{"formula": "3C-SiC", "sg": "F-43m", "case": "at 4 GPa", "xc": "PET-OMAD-S (machine-learned potential)", "bulk modulus [GPa]": 228, "experiment": "SiC (cubic, F-43m) at ambient pressure: bulk modulus 225 GPa"}
{"formula": "PbCdS2", "sg": "R-3m", "xc": "PET-MAD-S 1.6 (machine-learned potential)", "lowest optical phonon at the zone centre (negative if imaginary) [cm⁻¹]": 60.00}